First-principles data

| Compound | Symmetry | Method | Result |
|---|---|---|---|
| CoPd2AuIn2 | P-4m2 | DFT-r2SCAN | unit cell volume (6 atoms) 105.2 Å³; volume per atom 17.53 Å³ |
| antifluorite lithium polonide | - | DFT-HSE06 | unit cell volume (Z = 4) 297.3 Å³ |